DFT results

* amorphous Si25Te50S25: r2SCAN+rVV10 (remark: a learned potential made the glass; this method failed its lab check; its conductivities tend to be low) Allen-Feldman thermal conductivity at 600 K 0.120 W/m·K
* Co3Ni2Ir6 (P-1): r2SCAN meta-GGA volume per atom 12.8 Å³/atom
* SrCaPd2Sn4 (Amm2): r2SCAN meta-GGA elastic stiffness constant C44 20.2 GPa, elastic stiffness constant C55 15.0 GPa, elastic stiffness constant C66 51.5 GPa
* MgGa2GeN4 (I-42m): r2SCAN meta-GGA (remark: signs depend on the cell's orientation) piezo constant e14 -0.43 C m⁻², piezo constant e36 -0.58 C m⁻²
* Mn2CuIn (F-43m): r2SCAN meta-GGA maximum local magnetic moment 3.96 μB, magnetization 0.04 T, absolute spin polarisation at the Fermi level 6 %, ferromagnetic stabilization energy relative to the lowest competing magnetic order -286 meV per magnetic atom
* Hf(CN2)2 (P42/mnm): r2SCAN meta-GGA calculated electronic band gap 2.53 eV
* CaHI (P4/nmm): r2SCAN+rVV10 average on-site force constant of Ca 80 N/m, average on-site force constant of H 48 N/m, average on-site force constant of I 52 N/m
* Tl3I2Br (Immm): r2SCAN shifted to the HSE06 gap+SOC refractive index in the long-wavelength limit 2.41, ion-clamped dielectric constant 5.82, index of refraction at 589 nm 2.70, long-wavelength birefringence 0.004, Δn at 589 nm 0.007, absorption threshold for vertical transitions at α = 1 μm⁻¹ 2.29 eV
* Hf2RuPdBi2 (I-42d): r2SCAN meta-GGA bulk modulus B 130 GPa
* FrAu3S2 (P-3m1), using the FrAg3S2 cell parameters: DFT (PBEsol) softest optical mode frequency at q = 0 (negative if unstable) 29.80 cm^-1, ⟨ε_∞⟩ 6.380, polarization-averaged long-wavelength refractive index 2.526, birefringence (n_e − n_o) -0.827
* Ca3Pt2Zn3 (Pnma): r2SCAN meta-GGA bare plasma frequency ω_pl 2.31 eV, rms Fermi velocity ⟨v_F²⟩^(1/2) 3.43 ×10⁵ m/s, ρλ 33.8 ×10⁻¹⁶ Ω m², smallest principal plasma frequency 1.97 eV, max. plasma freq. 2.49 eV, ρ_0λ along the best axis 29.5 ×10⁻¹⁶ Ω m²
* Ti3Mo4 (R3m): DFT-LDA electronic density of states near the Fermi level (within about 0.2 eV) 1.038 states/eV per atom
* TiVAu (P4/nmm): r2SCAN meta-GGA elastic stiffness constant C11 165 GPa, elastic stiffness constant C12 96.3 GPa, elastic stiffness constant C13 118 GPa, elastic stiffness constant C33 221 GPa, elastic stiffness constant C44 54.1 GPa, elastic stiffness constant C66 97.1 GPa
* RbSr2NpO6 (P21/c): r2SCAN shifted to the HSE06 gap+SOC absorption threshold for vertical transitions at α = 1 μm⁻¹ 2.93 eV, calculated absorption edge offset above E_g 0.09 eV, absorption threshold for vertical transitions at α = 10 μm⁻¹ 4.59 eV, α_direct at λ = 589 nm 0.00 per μm, limiting efficiency of a 0.5-micrometre-thick solar cell based on the direct absorption spectrum 4.6 %
* CsK2Mn(PO4)2 (C2/m): r2SCAN+U energy above the ground-state hull 0.0 meV atom⁻¹, crystal density 3.78 g/cc
* LaCrTeO6 (P-31c): r2SCAN+U shifted to the HSE06 gap absorption threshold for vertical transitions at α = 1 μm⁻¹ 4.74 eV, calculated absorption edge offset above E_g 0.24 eV, absorption threshold for vertical transitions at α = 10 μm⁻¹ 5.08 eV, α_direct at λ = 589 nm 0.00 per μm, limiting efficiency of a 0.5-micrometre-thick solar cell based on the direct absorption spectrum 0.0 %
* BaZnGeSe4 (Ama2): r2SCAN+rVV10 F_vib including zero-point energy at 50 K 25 meV atom⁻¹, F_vib including zero-point energy at 100 K 19 meV atom⁻¹, F_vib including zero-point energy at 200 K -6 meV atom⁻¹, F_vib including zero-point energy at 298 K -41 meV atom⁻¹, F_vib including zero-point energy at 600 K -195 meV atom⁻¹, F_vib including zero-point energy at 1000 K -458 meV atom⁻¹
* Rh6Zn5In (Immm): r2SCAN meta-GGA CIE 1976 lightness 76, a* value -3, CIE 1976 b* coordinate -1, CIELAB chroma 3
* Ba6MgAg2 (Immm): r2SCAN meta-GGA formation energy -0.13 eV/atom
* Ba3In(BO3)3 (R-3): r2SCAN meta-GGA static dielectric constant 10.5
* Hf6NiRu5 (Immm), 99Ru Mössbauer spectrum: r2SCAN meta-GGA average isomer shift relative to Ru metal -0.04 mm/s
* TiCrGaC (P-3m1): r2SCAN meta-GGA product of resistivity and electron mean free path along the least favourable axis 767 ×10⁻¹⁶ Ω m²
* BaSr3Zr4O12 (Pm), p-type carriers: HSE06+SOC Seebeck coefficient α for a doping density of 1e+18/cm³ at 300 K 753 μV/K, Seebeck coefficient α for a doping density of 1e+19/cm³ at 300 K 554 μV/K, Seebeck coefficient α for a doping density of 1e+20/cm³ at 300 K 359 μV/K, Seebeck coefficient α for a doping density of 1e+21/cm³ at 300 K 179 μV/K
* Mg2LaHgP3 (P63/mmc): BEEF-vdW softest optical mode frequency at q = 0 (negative if unstable) -50.94 cm^-1
* K4ICl3 (Cmmm): r2SCAN+SOC VB spin splitting 0.00 meV, valence-band spin-splitting strength α_v 0.00 eV Å, spin splitting of the conduction band 0.00 meV, conduction band spin splitting parameter α_c 0.00 eV Å
* PrRu2Ge2 (I4/mmm): r2SCAN meta-GGA volume per atom 18.5 Å³/atom
* OsGe32Si31 (P-43m), (2 1 0) surface plane: r2SCAN meta-GGA (remark: may be polar) surface energy σ 1.36 J/m²
* TiNbV2O9F (P4/n), (0 0 1) surface plane: r2SCAN+U+rVV10 surface energy σ 0.39 J/m²
* ordered In0.8Al0.2N (R3m): DFT (PBEsol) isotropic shear modulus μ (Hill approximation) 57.76 GPa, Hill-averaged Young's modulus 152.9 GPa, elastic stiffness c11 235.2 GPa, elastic stiffness c12 101.7 GPa, elastic stiffness c13 87.26 GPa, elastic stiffness c33 281.8 GPa
* protoenstatite (MgSiO3), for T = 600 K: r2SCAN meta-GGA lattice thermal conductivity 3.2 W/m·K, k_L (no isotope scattering) 3.3 W/m·K, lattice thermal conductivity including grain-boundary scattering (100 nm grains) 3.0 W/m·K, lattice thermal diffusivity 0.96 mm²/s, isochoric heat capacity per unit volume 3.35 MJ/(m³ K), heat-capacity-weighted anharmonic phonon linewidth as a percentage of frequency 3.6
* RaYbF5 (C2/c): r2SCAN meta-GGA calculated electronic band gap 1.21 eV
* Bi2O2Se (C2/c), (1 0 0) surface plane, Bi termination above O, from the bulk band edges: HSE06 hybrid DFT surface electron affinity (EA) 3.05 eV